{"formula": "α-As2Te3", "sg": "C2/m", "case": "(100) surface, ending in Te over As, from the bulk band edges", "xc": "DFT-HSE06", "surface ionization energy [eV]": 4.95}
{"formula": "(010)-oriented LaSi3N5 surface", "sg": "P212121", "case": "N-terminated, with Si beneath, from the bulk band edges", "xc": "DFT-HSE06", "surface ionization energy [eV]": 5.88}
{"formula": "HgCd3Te4", "sg": "P-43m", "case": "(210) surface, ending in Hg (out of HgCd) over half a plane of Te, half a plane of Cd and 2 Te, from the bulk band edges", "xc": "r²SCAN+rVV10", "surface ionization energy [eV]": 5.17}
{"formula": "(110)-oriented C4H6DyFO6 surface", "sg": "C2/m", "case": "O-terminated, with DyHO beneath, from the bulk band edges", "xc": "DFT-HSE06", "remark": "4f levels left out", "surface ionization energy [eV]": 8.50}